Simulation summary

Q: What does HSE06 give for cadmium diphosphide (I4₁22)?
A: The calculated band gap is 1.37 eV.
When CdP2 (phase not stated) is measured, the band gap is 1.93 eV (approximate).

Q: What does HSE06 give for MoH2Br6 (P-1)?
A: The calculated band gap is 0.57 eV.